BaAsS3 [P2_1/c, no. 14], gap: HSE06 | the Bethe-Salpeter equation (on r²SCAN's bands) | S_1 exciton binding energy (BSE) 0.717 eV | energy of the first bright exciton relative to the lowest singlet exciton 0.000 meV | energy of the first non-dark singlet exciton relative to the lowest singlet 0.000 meV | total oscillator strength density of the lowest-lying bright exciton 0.14 per nm³ | polarization-maximized oscillator strength of the lowest bright excitonic transition 0.4 per nm³ | E(S_1) − E(T_1) 470.3 meV